According to DFT-r2SCAN, Si4Ge3Sn (space group Cm, No. 8) has a volume of the unit cell of 375.7 Å³ and a number of formula units Z of 2. At the DFT-HSE06 level, MgZnSn2P3Sb (space group P1, No. 1) shows a conventional cell volume of 207.0 Å³ and a number of atoms in the cell of 8. According to r2SCAN+rVV10, Co3Hf3SbTe3 (space group R3m) has a unit-cell volume (hexagonal axes, 30 atoms) of 633.3 Å³. According to DFT-PBEsol, NaCu4Se4 (space group P-3m1, No. 164) has a volume of the unit cell of 169.6 Å³, a number of atoms in the cell of 9 and a volume per atom of 18.84 Å³.